Calculated properties

Cr4OF11 in P2 by r2SCAN+U → energy above hull 30 meV/atom, density 3.93 g/cm³
Ag3TaS4 in Pmn2_1 by r2SCAN → electron mass (along c) 1.1 m_e, electron mass (along b) 1.7 m_e, electron mass (along a) 5.2 m_e